First-principles data

Formula & Symmetry & Method & Heat of formation [eV per atom] \\
\hline
Ru$_2$NiSnSi$_2$ & No. 123 & PBEsol & -0.40 \\
AgTaO$_3$ & No. 167 & MS2 & -1.99 \\